r2SCAN run on ZrIrSn (P-62c) finished: ΔE_hull = 0.0 meV atom⁻¹, cohesive energy per atom = 6.19 eV/atom, DOS at EF = 0.42 per eV per atom, band value of the electronic specific heat coefficient = 2.97 mJ/(mol K²), crystal density = 11.59 g cm⁻³, ΔHf (incl. SOC) = -0.827 eV/atom
r2SCAN run on CuPd4Se8 (R-3m) finished: ΔE_hull = 52 meV atom⁻¹, cohesive energy per atom = 3.38 eV/atom, DOS at EF = 0.30 per eV per atom, band value of the electronic specific heat coefficient = 9.1 mJ/(mol K²), crystal density = 6.66 g cm⁻³
r2SCAN run on CeIrSi (P213) finished: ΔE_hull = 0.0 meV atom⁻¹, cohesive energy per atom = 6.30 eV/atom, DOS at EF = 0.56 per eV per atom, band value of the electronic specific heat coefficient = 3.96 mJ/(mol K²), crystal density = 9.38 g cm⁻³
r2SCAN run on Ni12CuAl3 (P4/mmm) finished: ΔE_hull = 20 meV atom⁻¹, cohesive energy per atom = 4.71 eV/atom, DOS at EF = 0.64 per eV per atom, band value of the electronic specific heat coefficient = 24.0 mJ/(mol K²), crystal density = 8.08 g cm⁻³
r2SCAN run on Mn2CrGeSe6 (R3) finished: ΔE_hull = 108 meV atom⁻¹, cohesive energy per atom = 3.49 eV/atom, DOS at EF = 0.26 per eV per atom, band value of the electronic specific heat coefficient = 6.1 mJ/(mol K²), crystal density = 5.54 g cm⁻³
r2SCAN run on Mg6InSn12 (R-3) finished: ΔE_hull = 205 meV atom⁻¹, cohesive energy per atom = 2.64 eV/atom, DOS at EF = 0.46 per eV per atom, band value of the electronic specific heat coefficient = 20.5 mJ/(mol K²), crystal density = 5.76 g cm⁻³, ΔHf (incl. SOC) = 0.083 eV/atom
r2SCAN run on AcPdPtO6 (P-31c) finished: ΔE_hull = 76 meV atom⁻¹, cohesive energy per atom = 4.80 eV/atom, DOS at EF = 0.56 per eV per atom, band value of the electronic specific heat coefficient = 11.88 mJ/(mol K²), crystal density = 8.15 g cm⁻³, ΔHf (incl. SOC) = -1.449 eV/atom
r2SCAN run on Ti3GaC (Pmmn) finished: ΔE_hull = 89 meV atom⁻¹, cohesive energy per atom = 5.57 eV/atom, DOS at EF = 0.48 per eV per atom, band value of the electronic specific heat coefficient = 5.65 mJ/(mol K²), crystal density = 5.32 g cm⁻³
r2SCAN run on Ni4IrCu3 (P2/c) finished: ΔE_hull = 69 meV atom⁻¹, cohesive energy per atom = 4.61 eV/atom, DOS at EF = 0.83 per eV per atom, band value of the electronic specific heat coefficient = 15.68 mJ/(mol K²), crystal density = 11.22 g cm⁻³, ΔHf (incl. SOC) = 0.060 eV/atom
r2SCAN run on Fe3Zn4 (P63/m) finished: ΔE_hull = 43 meV atom⁻¹, cohesive energy per atom = 2.82 eV/atom, DOS at EF = 0.41 per eV per atom, band value of the electronic specific heat coefficient = 6.72 mJ/(mol K²), crystal density = 7.85 g cm⁻³
r2SCAN run on Ca3GaSi3 (Imm2) finished: ΔE_hull = 15 meV atom⁻¹, cohesive energy per atom = 3.86 eV/atom, DOS at EF = 0.37 per eV per atom, band value of the electronic specific heat coefficient = 6.16 mJ/(mol K²), crystal density = 2.84 g cm⁻³
r2SCAN run on Ni4ZnAl5 (P4/mmm) finished: ΔE_hull = 83 meV atom⁻¹, cohesive energy per atom = 4.32 eV/atom, DOS at EF = 0.30 per eV per atom, band value of the electronic specific heat coefficient = 7.0 mJ/(mol K²), crystal density = 5.85 g cm⁻³